Computed values

According to r²SCAN+U, HgPu2F7 [P-1, #2] has a convex hull distance ΔE_hull of 145 meV/atom, a total DOS at the Fermi energy of 0.76 per eV per atom, a γ_band of 17.9 mJ/(mol K²), a ρ_calc of 7.06 g/cm^3 and a density of states at the Fermi level with spin-orbit coupling of 0.78 per eV per atom.

At the r2SCAN meta-GGA level, Y2Ni3Si5 [Ibam, #72] shows a convex hull distance ΔE_hull of 0.0 meV/atom, an E_coh per atom of 5.36 eV per atom, a total DOS at the Fermi energy of 0.25 per eV per atom, a γ_band of 5.8 mJ/(mol K²) and a ρ_calc of 5.52 g/cm^3.

According to r2SCAN meta-GGA, Er2Y5Pd2Te2 [Imm2] has a convex hull distance ΔE_hull of 0.0 meV/atom, a total DOS at the Fermi energy of 0.71 per eV per atom, a γ_band of 18.4 mJ/(mol K²), a ρ_calc of 6.92 g/cm^3 and a net moment of the non-4f electrons of 0.77 μB per formula unit.

According to r2SCAN meta-GGA, Ti5In4Ga [P4/mmm, #123] has a convex hull distance ΔE_hull of 15 meV/atom, an E_coh per atom of 3.90 eV per atom, a total DOS at the Fermi energy of 0.52 per eV per atom, a γ_band of 12.2 mJ/(mol K²) and a ρ_calc of 6.93 g/cm^3.

At the r2SCAN meta-GGA level, InNb2S4 [Imm2, #44] shows a convex hull distance ΔE_hull of 19 meV/atom, an E_coh per atom of 5.01 eV per atom, a total DOS at the Fermi energy of 0.36 per eV per atom, a γ_band of 5.95 mJ/(mol K²) and a ρ_calc of 4.58 g/cm^3.

At the r2SCAN meta-GGA level, Au2SnSb [R-3m, #166] shows a convex hull distance ΔE_hull of 34 meV/atom, an E_coh per atom of 3.22 eV per atom, a total DOS at the Fermi energy of 0.44 per eV per atom, a γ_band of 4.12 mJ/(mol K²), a ρ_calc of 11.41 g/cm^3 and an energy of formation including the spin-orbit interaction of -0.053 eV per atom.

At the r²SCAN+rVV10 level, HfNbS4 [C2/m, #12] shows a convex hull distance ΔE_hull of 65 meV/atom, an E_coh per atom of 5.75 eV per atom, a total DOS at the Fermi energy of 0.39 per eV per atom, a γ_band of 5.58 mJ/(mol K²), a ρ_calc of 5.32 g/cm^3 and an energy of formation including the spin-orbit interaction of -1.450 eV per atom.

According to r2SCAN meta-GGA, Sr2IrCu3Ge4 [P-4m2, #115] has a convex hull distance ΔE_hull of 67 meV/atom, an E_coh per atom of 4.21 eV per atom, a total DOS at the Fermi energy of 0.42 per eV per atom, a γ_band of 9.9 mJ/(mol K²), a ρ_calc of 7.60 g/cm^3 and an energy of formation including the spin-orbit interaction of -0.414 eV per atom.

At the r2SCAN meta-GGA level, Zr3Co7Cu2 [R-3m, #166] shows a convex hull distance ΔE_hull of 60 meV/atom, an E_coh per atom of 4.99 eV per atom, a total DOS at the Fermi energy of 0.59 per eV per atom, a γ_band of 16.7 mJ/(mol K²) and a ρ_calc of 8.33 g/cm^3.

At the r2SCAN meta-GGA level, CaAg8Bi3 [P3m1] shows a convex hull distance ΔE_hull of 98 meV/atom, an E_coh per atom of 2.72 eV per atom, a total DOS at the Fermi energy of 0.29 per eV per atom, a γ_band of 8.2 mJ/(mol K²), a ρ_calc of 9.77 g/cm^3 and an energy of formation including the spin-orbit interaction of -0.046 eV per atom.

At the r2SCAN meta-GGA level, MnCoCuGe2 [Pmma, #51] shows a convex hull distance ΔE_hull of 60 meV/atom, an E_coh per atom of 4.01 eV per atom, a total DOS at the Fermi energy of 0.39 per eV per atom, a γ_band of 4.65 mJ/(mol K²) and a ρ_calc of 7.94 g/cm^3.

According to r2SCAN meta-GGA, Y2GeSi2 [Immm, #71] has a convex hull distance ΔE_hull of 49 meV/atom, an E_coh per atom of 5.03 eV per atom, a total DOS at the Fermi energy of 0.25 per eV per atom, a γ_band of 3.00 mJ/(mol K²) and a ρ_calc of 4.91 g/cm^3.

At the r2SCAN meta-GGA level, LaCuPH [P4/nmm, #129] shows a convex hull distance ΔE_hull of 0.0 meV/atom, an E_coh per atom of 4.36 eV per atom, a total DOS at the Fermi energy of 0.05 per eV per atom, a γ_band of 0.48 mJ/(mol K²) and a ρ_calc of 6.12 g/cm^3.

At the r2SCAN meta-GGA level, HfNi2Ga5 [I4/mmm] shows a convex hull distance ΔE_hull of 46 meV/atom, an E_coh per atom of 4.14 eV per atom, a total DOS at the Fermi energy of 0.30 per eV per atom, a γ_band of 5.68 mJ/(mol K²), a ρ_calc of 9.34 g/cm^3 and an energy of formation including the spin-orbit interaction of -0.407 eV per atom.

According to r2SCAN meta-GGA, Ti5Zn4Al [P4/mmm, #123] has a convex hull distance ΔE_hull of 1 meV/atom, an E_coh per atom of 3.59 eV per atom, a total DOS at the Fermi energy of 0.48 per eV per atom, a γ_band of 11.2 mJ/(mol K²) and a ρ_calc of 5.65 g/cm^3.

According to r2SCAN meta-GGA, Hf8Bi [I4/mmm, #139] has a convex hull distance ΔE_hull of 22 meV/atom, an E_coh per atom of 5.96 eV per atom, a total DOS at the Fermi energy of 0.80 per eV per atom, a γ_band of 16.92 mJ/(mol K²), a ρ_calc of 13.36 g/cm^3 and an energy of formation including the spin-orbit interaction of -0.037 eV per atom.

According to r2SCAN meta-GGA, MnRu5Al6 [Cmmm] has a convex hull distance ΔE_hull of 14 meV/atom, an E_coh per atom of 5.40 eV per atom, a total DOS at the Fermi energy of 0.40 per eV per atom, a γ_band of 11.4 mJ/(mol K²) and a ρ_calc of 7.46 g/cm^3.

According to r2SCAN meta-GGA, LiLaSn2 [Cmcm, #63] has a convex hull distance ΔE_hull of 0.0 meV/atom, an E_coh per atom of 3.72 eV per atom, a total DOS at the Fermi energy of 0.26 per eV per atom, a γ_band of 2.40 mJ/(mol K²), a ρ_calc of 6.29 g/cm^3 and an energy of formation including the spin-orbit interaction of -0.718 eV per atom.

At the r2SCAN meta-GGA level, Y3Pt4Ga2 [C2/m, #12] shows a convex hull distance ΔE_hull of 27 meV/atom, an E_coh per atom of 5.72 eV per atom, a total DOS at the Fermi energy of 0.64 per eV per atom, a γ_band of 13.68 mJ/(mol K²), a ρ_calc of 11.01 g/cm^3 and an energy of formation including the spin-orbit interaction of -1.166 eV per atom.

According to r2SCAN meta-GGA, YSc2AlN [P4/mmm, #123] has a convex hull distance ΔE_hull of 31 meV/atom, an E_coh per atom of 5.23 eV per atom, a total DOS at the Fermi energy of 0.47 per eV per atom, a γ_band of 5.50 mJ/(mol K²) and a ρ_calc of 3.92 g/cm^3.

In the lab, Mo2FeB2 (P4/mbm) shows a density of 8.441 g/cm³. According to r2SCAN meta-GGA, Mo2FeB2 [Immm] has a convex hull distance ΔE_hull of 41 meV/atom, an E_coh per atom of 6.07 eV per atom, a total DOS at the Fermi energy of 0.39 per eV per atom, a γ_band of 4.65 mJ/(mol K²) and a ρ_calc of 8.64 g/cm^3.

At the r2SCAN meta-GGA level, Ba2MgAg4In3 [P-4m2, #115] shows a convex hull distance ΔE_hull of 68 meV/atom, an E_coh per atom of 2.77 eV per atom, a total DOS at the Fermi energy of 0.70 per eV per atom, a γ_band of 16.4 mJ/(mol K²) and a ρ_calc of 6.63 g/cm^3.

At the r2SCAN meta-GGA level, Rh2ZrGe [Cmcm] shows a convex hull distance ΔE_hull of 65 meV/atom, an E_coh per atom of 5.97 eV per atom, a total DOS at the Fermi energy of 0.51 per eV per atom, a γ_band of 4.84 mJ/(mol K²) and a ρ_calc of 9.58 g/cm^3.

According to r2SCAN meta-GGA, Ti5Mn24 [I-43m, #217] has a convex hull distance ΔE_hull of 32 meV/atom, an E_coh per atom of 3.51 eV per atom, a total DOS at the Fermi energy of 0.68 per eV per atom, a γ_band of 46.4 mJ/(mol K²) and a ρ_calc of 6.27 g/cm^3.

At the r2SCAN meta-GGA level, YZr [Cmcm] shows a convex hull distance ΔE_hull of 75 meV/atom, an E_coh per atom of 4.83 eV per atom, a total DOS at the Fermi energy of 1.01 per eV per atom, a γ_band of 4.74 mJ/(mol K²) and a ρ_calc of 5.36 g/cm^3.

At the r²SCAN+rVV10 level, La2Au2Bi [P4/mbm, #127] shows a convex hull distance ΔE_hull of 89 meV/atom, an E_coh per atom of 4.67 eV per atom, a total DOS at the Fermi energy of 0.44 per eV per atom, a γ_band of 5.25 mJ/(mol K²), a ρ_calc of 10.79 g/cm^3 and an energy of formation including the spin-orbit interaction of -0.951 eV per atom.

At the r2SCAN meta-GGA level, La2Zn [I4/mmm] shows a convex hull distance ΔE_hull of 0.0 meV/atom, an E_coh per atom of 3.35 eV per atom, a total DOS at the Fermi energy of 0.70 per eV per atom, a γ_band of 4.98 mJ/(mol K²) and a ρ_calc of 6.26 g/cm^3.

According to r2SCAN meta-GGA, Hf4Zr2Ga3N3 [C2/c] has a convex hull distance ΔE_hull of 64 meV/atom, an E_coh per atom of 6.21 eV per atom, a total DOS at the Fermi energy of 0.33 per eV per atom, a γ_band of 9.2 mJ/(mol K²), a ρ_calc of 10.18 g/cm^3 and an energy of formation including the spin-orbit interaction of -1.237 eV per atom.

At the r2SCAN meta-GGA level, Ti4NbIn5 [P4/mmm, #123] shows a convex hull distance ΔE_hull of 19 meV/atom, an E_coh per atom of 3.94 eV per atom, a total DOS at the Fermi energy of 0.52 per eV per atom, a γ_band of 12.4 mJ/(mol K²) and a ρ_calc of 7.41 g/cm^3.

According to r2SCAN meta-GGA, Ca3Ni2Zn3 [Pnma, #62] has a convex hull distance ΔE_hull of 2 meV/atom, an E_coh per atom of 2.74 eV per atom, a total DOS at the Fermi energy of 0.47 per eV per atom, a γ_band of 8.80 mJ/(mol K²) and a ρ_calc of 4.44 g/cm^3.

At the r2SCAN meta-GGA level, IrIn6 [P4/mmm, #123] shows a convex hull distance ΔE_hull of 84 meV/atom, an E_coh per atom of 3.16 eV per atom, a total DOS at the Fermi energy of 0.42 per eV per atom, a γ_band of 7.00 mJ/(mol K²), a ρ_calc of 8.68 g/cm^3 and an energy of formation including the spin-orbit interaction of -0.079 eV per atom.

At the r2SCAN meta-GGA level, WMo3 [Cmcm, #63] shows a convex hull distance ΔE_hull of 3 meV/atom, an E_coh per atom of 6.22 eV per atom, a total DOS at the Fermi energy of 0.49 per eV per atom, a γ_band of 4.64 mJ/(mol K²), a ρ_calc of 12.46 g/cm^3 and an energy of formation including the spin-orbit interaction of 0.005 eV per atom.